Simulation summary

SbSe2 (C2/m)
functional: a photovoltaic cell's simulation (drift-diffusion, with HSE06's gap and AMSET on r2SCAN's bands)
cell efficiency in sunlight: 11.6 %
fill factor in sunlight: 70 %
short-circuit current per watt in sunlight: 335 mA/W
open-circuit voltage in sunlight: 0.49 V